| Crystal | Space group | Functional | Result |
|---|---|---|---|
| HfTaN$_3$ | P6/mmm, no. 191 | r2SCAN meta-GGA | conventional cell volume 148.9 Å³; number of formula units Z 2; volume per atom 14.89 Å³ |
| AuCu$_3$O$_8$ | Amm2, no. 38 | PBE+D3(BJ) | unit cell volume 263.5 Å³; number of formula units Z 2 |
| BaB$_2$C$_6$ | Amm2, no. 38 | DFT (PBE) | unit cell volume 245.6 Å³; number of formula units Z 2 |
| KMnSiO$_4$ | P1, no. 1 | PBE+U | unit cell volume (Z = 2) 217.6 Å³ |